DFT results

When La<sub>4</sub>AsP<sub>2</sub>N in Cmcm is calculated with r2SCAN+rVV10, the electrons per atom (filled shells, As 4p) is 4.0, the band centre from the valence band top (filled shells, As 4p) is -1.27 eV, the electrons per atom (filled shells, P 3p) is 3.8, the band centre from the valence band top (filled shells, P 3p) is -1.74 eV, the electrons per atom (filled shells, N 2p) is 3.8 and the band centre from the valence band top (filled shells, N 2p) is -1.90 eV.

When Sr<sub>3</sub>YRhO<sub>6</sub> in R-3c is calculated with r2SCAN meta-GGA, the electrons per atom (filled shells, Y 4d) is 1.3, the band centre from the valence band top (filled shells, Y 4d) is -3.37 eV, the electrons per atom (filled shells, Rh 4d) is 7.3, the band centre from the valence band top (filled shells, Rh 4d) is -2.38 eV, the electrons per atom (filled shells, O 2p) is 5.1 and the band centre from the valence band top (filled shells, O 2p) is -2.92 eV.

We ran r2SCAN meta-GGA on CaAgSi<sub>2</sub> in Cmcm and found that its electrons per atom (filled shells, Ag 4d) is 9.8, its band centre from the Fermi level (filled shells, Ag 4d) is -5.54 eV, its electrons per atom (filled shells, Si 3p) is 3.4 and its band centre from the Fermi level (filled shells, Si 3p) is -3.38 eV.

We ran r2SCAN meta-GGA on Cu<sub>3</sub>Ni<sub>3</sub>S<sub>8</sub> in R-3m and found that its electrons per atom (filled shells, Cu 3d) is 9.5, its band centre from the Fermi level (filled shells, Cu 3d) is -3.14 eV, its electrons per atom (filled shells, Ni 3d) is 8.5, its band centre from the Fermi level (filled shells, Ni 3d) is -3.04 eV, its electrons per atom (filled shells, S 3p) is 4.6 and its band centre from the Fermi level (filled shells, S 3p) is -4.02 eV.

We ran r2SCAN meta-GGA on Pb<sub>2</sub>FePaO<sub>8</sub> in Cmmm and found that its electrons per atom (filled shells, Pa 6d) is 1.5, its band centre from the valence band top (filled shells, Pa 6d) is -3.65 eV, its electrons per atom (filled shells, Pa 5f) is 1.5, its band centre from the valence band top (filled shells, Pa 5f) is -2.24 eV, its electrons per atom (filled shells, O 2p) is 4.8 and its band centre from the valence band top (filled shells, O 2p) is -2.58 eV.

We ran r2SCAN meta-GGA on La4RuIr in C2/c and found that its electrons per atom (filled shells, Ir 5d) is 8.0 and its band centre from the Fermi level (filled shells, Ir 5d) is -2.83 eV.

When SrCa3Ag4 in Pmm2 is calculated with r2SCAN meta-GGA, the electrons per atom (filled shells, Ag 4d) is 9.9 and the band centre from the Fermi level (filled shells, Ag 4d) is -5.11 eV.

We ran r2SCAN meta-GGA on Hf<sub>2</sub>Rh<sub>5</sub>GaB<sub>2</sub> in P4/mbm and found that its electrons per atom (filled shells, Hf 5d) is 2.8, its band centre from the Fermi level (filled shells, Hf 5d) is -3.81 eV, its electrons per atom (filled shells, Rh 4d) is 8.2, its band centre from the Fermi level (filled shells, Rh 4d) is -3.77 eV, its electrons per atom (filled shells, Ga 4s) is 1.1 and its band centre from the Fermi level (filled shells, Ga 4s) is -7.88 eV.

When Ba<sub>3</sub>In<sub>3</sub>Al in C2/m is calculated with r2SCAN meta-GGA, the electrons per atom (filled shells, Al 3p) is 2.5 and the band centre from the Fermi level (filled shells, Al 3p) is -2.23 eV.

We ran r2SCAN meta-GGA on SrIrIn4 in Pmma and found that its electrons per atom (filled shells, Ir 5d) is 8.2, its band centre from the Fermi level (filled shells, Ir 5d) is -2.54 eV, its electrons per atom (filled shells, In 5s) is 1.2, its band centre from the Fermi level (filled shells, In 5s) is -5.60 eV, its electrons per atom (filled shells, In 5p) is 2.2 and its band centre from the Fermi level (filled shells, In 5p) is -3.00 eV.

When Ba<sub>4</sub>RhCu in P2/m is calculated with r2SCAN+rVV10, the electrons per atom (filled shells, Ba 5p) is 6.0, the band centre from the Fermi level (filled shells, Ba 5p) is -14.13 eV, the electrons per atom (filled shells, Rh 4d) is 9.1, the band centre from the Fermi level (filled shells, Rh 4d) is -1.80 eV, the electrons per atom (filled shells, Cu 3d) is 9.9 and the band centre from the Fermi level (filled shells, Cu 3d) is -3.08 eV.

When wolframite-type gallium orthoniobate is calculated with r2SCAN meta-GGA, the electrons per atom (filled shells, O 2p) is 4.9 and the band centre from the valence band top (filled shells, O 2p) is -2.29 eV.

When C<sub>22</sub>H<sub>26</sub>F<sub>4</sub>I<sub>2</sub>N<sub>4</sub>O<sub>2</sub> in P-1 is calculated with r2SCAN+rVV10, the electrons per atom (filled shells, N 2p) is 3.7, the band centre from the valence band top (filled shells, N 2p) is -4.49 eV, the electrons per atom (filled shells, I 5p) is 4.9, the band centre from the valence band top (filled shells, I 5p) is -0.64 eV, the electrons per atom (filled shells, F 2p) is 5.2 and the band centre from the valence band top (filled shells, F 2p) is -5.59 eV.

We ran r2SCAN meta-GGA on Sc3BiPO in P21/m and found that its electrons per atom (filled shells, P 3p) is 4.1, its band centre from the Fermi level (filled shells, P 3p) is -3.49 eV, its electrons per atom (filled shells, O 2p) is 4.9 and its band centre from the Fermi level (filled shells, O 2p) is -6.15 eV.

When Cu<sub>3</sub>ZrSe<sub>4</sub> in Amm2 is calculated with r2SCAN meta-GGA, the electrons per atom (filled shells, Cu 3d) is 9.7, the band centre from the Fermi level (filled shells, Cu 3d) is -2.21 eV, the electrons per atom (filled shells, Zr 4d) is 2.7, the electrons per atom (filled shells, Se 4p) is 4.7 and the band centre from the Fermi level (filled shells, Se 4p) is -3.34 eV.

When C<sub>14</sub>H<sub>30</sub>CuN<sub>8</sub>O<sub>2</sub>S<sub>2</sub> in P-1 is calculated with r2SCAN+rVV10, the electrons per atom (filled shells, N 2p) is 3.6, the band centre from the valence band top (filled shells, N 2p) is -5.08 eV, the electrons per atom (filled shells, H 1s) is 0.6, the band centre from the valence band top (filled shells, H 1s) is -6.16 eV, the electrons per atom (filled shells, S 3p) is 4.4 and the band centre from the valence band top (filled shells, S 3p) is -2.70 eV.

We ran r2SCAN meta-GGA on Ni6AlAs in P4/mmm and found that its electrons per atom (filled shells, Ni 3d) is 8.9, its band centre from the Fermi level (filled shells, Ni 3d) is -2.03 eV, its electrons per atom (filled shells, Al 3p) is 2.4, its band centre from the Fermi level (filled shells, Al 3p) is -4.39 eV, its electrons per atom (filled shells, As 4s) is 1.7 and its band centre from the Fermi level (filled shells, As 4s) is -12.61 eV.

When SrCaAg2I6 in R-3 is calculated with r2SCAN+rVV10, the electrons per atom (filled shells, Ag 4d) is 9.9, the band centre from the valence band top (filled shells, Ag 4d) is -2.39 eV, the electrons per atom (filled shells, I 5p) is 5.7 and the band centre from the valence band top (filled shells, I 5p) is -1.50 eV.

We ran r2SCAN meta-GGA on BaCoIn4 in Pmma and found that its electrons per atom (filled shells, In 5p) is 2.2 and its band centre from the Fermi level (filled shells, In 5p) is -2.81 eV.

When Ni<sub>12</sub>InSn<sub>3</sub> in P4/mmm is calculated with r2SCAN meta-GGA, the electrons per atom (filled shells, Sn 5s) is 1.5, the band centre from the Fermi level (filled shells, Sn 5s) is -8.48 eV, the electrons per atom (filled shells, Sn 5p) is 2.9 and the band centre from the Fermi level (filled shells, Sn 5p) is -4.52 eV.

When NbV2Si in Cmcm is calculated with r2SCAN meta-GGA, the electrons per atom (filled shells, Nb 4d) is 4.4, the band centre from the Fermi level (filled shells, Nb 4d) is -2.03 eV, the electrons per atom (filled shells, V 3d) is 3.9, the band centre from the Fermi level (filled shells, V 3d) is -1.54 eV, the electrons per atom (filled shells, Si 3p) is 3.0 and the band centre from the Fermi level (filled shells, Si 3p) is -3.45 eV.

When ScNiPtAl in F-43m is calculated with r2SCAN meta-GGA, the electrons per atom (filled shells, Al 3p) is 2.5 and the band centre from the Fermi level (filled shells, Al 3p) is -3.60 eV.

When MgInGa in Amm2 is calculated with r2SCAN meta-GGA, the electrons per atom (filled shells, In 5s) is 1.3, the band centre from the Fermi level (filled shells, In 5s) is -5.26 eV, the electrons per atom (filled shells, In 5p) is 2.3, the band centre from the Fermi level (filled shells, In 5p) is -3.63 eV, the electrons per atom (filled shells, Ga 4s) is 1.4 and the band centre from the Fermi level (filled shells, Ga 4s) is -5.53 eV.

When C<sub>3</sub>H<sub>7</sub>N<sub>3</sub>O<sub>4</sub>S in P2<sub>1</sub>/c is calculated with r2SCAN+rVV10, the electrons per atom (filled shells, C 2p) is 2.6, the band centre from the valence band top (filled shells, C 2p) is -5.37 eV, the electrons per atom (filled shells, H 1s) is 0.6, the band centre from the valence band top (filled shells, H 1s) is -6.43 eV, the electrons per atom (filled shells, O 2p) is 4.7 and the band centre from the valence band top (filled shells, O 2p) is -3.75 eV.